Computed values

1. monoclinic tridymite (silica) in Cc: DFT-r2SCAN density 2.25 g/cm3 [experiment: SiO2 (amorphous, fused quartz fiber): density 2.2 g/cm³]
2. Gd3SbO3 in C2/m: DFT-r2SCAN density 7.89 g/cm3, E_compound − E_competing phases 13 meV per atom, cohesive energy Ec 6.34 eV atom⁻¹
3. Sr6Zn2Al in Immm: DFT-r2SCAN density 3.30 g/cm3
4. Ta2WCN2 in Pm: DFT-r2SCAN density 14.35 g/cm3, ⟨dNN⟩ 2.076 Å, a-axis length 5.163 Å, unit-cell edge length b 2.887 Å, cell parameter along the c axis 5.227 Å, lattice angle β of the conventional cell 119.5 degrees
5. MnFeIr in Imm2: DFT-r2SCAN density 12.37 g/cm3, cohesive energy Ec 5.23 eV atom⁻¹, density of states at the Fermi level 0.41 per eV per atom
6. NaRaP in P6_3/mmc: DFT-r2SCAN density 5.05 g/cm3, E_compound − E_competing phases 34 meV per atom, cohesive energy Ec 2.81 eV atom⁻¹
7. Pd3Hg7 in Im-3m: DFT-r2SCAN density 13.05 g/cm3, E_compound − E_competing phases 82 meV per atom, cohesive energy Ec 1.64 eV atom⁻¹, density of states at the Fermi level 0.40 per eV per atom
8. amorphous Si85Ti8Mg7 oxynitride with 33% N: a learned potential density 2.669 g/cm3, number of atoms per unit volume 77.882 atoms/nm³, mean cationic coordination number 4.105
9. AuInSn in P4_2/mmc: DFT-r2SCAN density 9.762 g/cm3, ⟨dNN⟩ 2.876 Å, a-axis length 4.655 Å, cell parameter along the c axis 6.759 Å, minimum Au–neighbor distance d_min 2.876 Å
10. Ca4Sb2Te in I-42d: DFT-r2SCAN density 4.14 g/cm3, E_compound − E_competing phases -15 meV per atom, cohesive energy Ec 3.68 eV atom⁻¹
11. Ca3BiBO3 in P6_3/mmc: DFT-r2SCAN density 4.29 g/cm3, cohesive energy Ec 5.28 eV atom⁻¹
12. TaNbTi4Mo2 in P-4m2: DFT-r2SCAN density 8.160 g/cm3, ⟨dNN⟩ 2.785 Å, a-axis length 4.555 Å, cell parameter along the c axis 6.446 Å, mean distance d_avg of the 8 nearest atoms from the Ti site 2.790 Å
13. Ba4Bi3CuO12 in Im-3m: DFT-r2SCAN density 7.79 g/cm3
14. amorphous As37Ge24Se39: r2SCAN+rVV10 (remark: a learned potential made the glass) density 4.57 g/cm3
15. Mg4As2Te in Fd-3m: r2SCAN+rVV10 density 3.41 g/cm3, E_compound − E_competing phases 23 meV per atom, cohesive energy Ec 3.10 eV atom⁻¹
16. ZrSc5C3 in Cm: DFT-r2SCAN density 3.697 g/cm3, ⟨dNN⟩ 2.266 Å, a-axis length 5.774 Å, unit-cell edge length b 9.998 Å, cell parameter along the c axis 5.808 Å, lattice angle β of the conventional cell 109.4 degrees
17. V6N5 in Cmmm: DFT-r2SCAN density 6.00 g/cm3, cohesive energy Ec 5.89 eV atom⁻¹, density of states at the Fermi level 0.555 per eV per atom
18. Cu5Au6 in Immm: DFT (LDA) density 15.62 g/cm3, E_compound − E_competing phases 42 meV per atom, density of states at the Fermi level 0.26 per eV per atom
19. Ti4Ru8Sn3Ge in Pm-3m: DFT-r2SCAN density 9.912 g/cm3, ⟨dNN⟩ 2.665 Å, a-axis length 6.209 Å, avg. distance from Ge to its 8 NNs 2.641 Å, avg. distance from Sn to its 8 NNs 2.705 Å
20. Cu20Fe2O13 in R-3m: r2SCAN+U density 6.05 g/cm3, E_compound − E_competing phases 41 meV per atom
21. Pd7InSi2 in I4/mmm: DFT-r2SCAN density 9.79 g/cm3, E_compound − E_competing phases 1 meV per atom, cohesive energy Ec 4.68 eV atom⁻¹, density of states at the Fermi level 0.29 per eV per atom
22. Cu2Se3 in P-3m1, non-spin-polarized: r2SCAN+rVV10 density 6.03 g/cm3, cohesive energy Ec 3.41 eV atom⁻¹, density of states at the Fermi level 0.492 per eV per atom
23. Ba11Ca6MgB12N24 in Cm: r2SCAN+rVV10 density 4.21 g/cm3, E_compound − E_competing phases 3 meV per atom, cohesive energy Ec 5.58 eV atom⁻¹
24. PdRuO4 in Cmmm: DFT-r2SCAN density 7.06 g/cm3, E_compound − E_competing phases -9 meV per atom, cohesive energy Ec 4.47 eV atom⁻¹, density of states at the Fermi level 0.30 per eV per atom